Computed values

According to LDA, iridium ditelluride (IrTe2) (space group P2/m, #10) has a unit cell volume of 279.2 Å³, a number of formula units Z of 4 and a volume per atom of 23.27 Å³. According to HSEsol, cubic lanthanum oxide (space group Ia-3, #206) has a unit cell volume of 1430 Å³ and a number of atoms in the cell of 80. According to r2SCAN, copper magnesium oxide (Cu2MgO4) (space group C2/m, #12) has a unit cell volume (14 atoms) of 141.0 Å³. At the r2SCAN level, nickel platinum chloride (NiPtCl6) (space group R-3, #148) shows a unit cell volume (hexagonal axes, Z = 3) of 494.1 Å³. According to HSE03, hexagonal Mn3Sn has a unit cell volume of 147.5 Å³ and a number of formula units Z of 2. According to MACE-MPA-0 (machine-learned potential), Mn6Zn7 (space group R-3m) (remark: not the ground state) has a unit cell volume (hexagonal axes, Z = 3) of 546.2 Å³ and a volume per atom of 14.00 Å³. According to MS1, Ba2SiS4 (space group P21/m) has a unit cell volume of 393.3 Å³ and a number of formula units Z of 2. At the SG4 level, Li2ZnBrCl3 (space group Cm, #8) shows a unit cell volume (Z = 2) of 337.5 Å³. At the r2SCAN+SOC level, Hf2Ge2SeS (space group P4mm, #99) shows a unit cell volume (6 atoms) of 108.6 Å³. At the r2SCAN+rVV10 level, indium sulfide (In7S10) (space group R32, #155) shows a unit cell volume (hexagonal axes, Z = 6) of 2683 Å³. At the r2SCAN+D3(BJ) level, NbMoSe4 (space group Amm2) shows a unit cell volume of 255.4 Å³ and a number of atoms in the cell of 12. At the r2SCAN level, copper scandium telluride (Cu2ScTe3) (space group C2/m, #12) shows a unit cell volume of 606.0 Å³ and a number of formula units Z of 4. At the PBE level, scandium aluminum nitride (Sc3AlN4) (space group Pm-3m, #221) shows a unit cell volume (8 atoms) of 86.96 Å³ and a volume per atom of 10.87 Å³. At the r2SCAN level, strontium vanadium iron phosphide (SrVFeP2) (space group I-4m2, #119) (remark: doubtful) shows a unit cell volume (Z = 2) of 185.3 Å³. At the r2SCAN level, Sr4Te3S (space group Pm-3m, #221) shows a unit cell volume of 283.2 Å³ and a number of formula units Z of 1. According to r2SCAN+U, cobalt palladium zirconium oxide (CoPdZrO6) (space group P-31m, #162) has a unit cell volume (18 atoms) of 194.0 Å³. At the LDA level, thallium hexafluoroarsenate (TlAsF6) (space group R-3, #148) shows a unit cell volume (hexagonal axes) of 331.2 Å³ and a number of formula units Z of 3. At the LDA level, the Hf-Pd-Cd-Al compound HfPdCdAl (space group F-43m, #216) shows a unit cell volume of 270.2 Å³, a number of formula units Z of 4 and a volume per atom of 16.89 Å³. According to WC, cubic perovskite sodium niobate has a unit cell volume (Z = 1) of 61.75 Å³. According to r2SCAN, SrGe2B2O8 (space group Pnma, #62) has a unit cell volume (52 atoms) of 615.7 Å³. According to revPBE, HfGeN2 (space group P4/mmm, #123) has a unit cell volume (4 atoms) of 49.40 Å³ and a volume per atom of 12.35 Å³. At the MACE-MPA-0 (machine-learned potential) level, RhPdNi2Ge2 (space group P4mm) shows a unit cell volume (6 atoms) of 81.58 Å³. According to PET-OMat-S (machine-learned potential), B4NP2Sb (space group P3m1, #156) has a unit cell volume of 95.42 Å³, a number of atoms in the cell of 8 and a volume per atom of 11.93 Å³. According to r2SCAN, platinum germanide (Pt7Ge) (space group I-42m, #121) has a unit cell volume (Z = 2) of 244.8 Å³.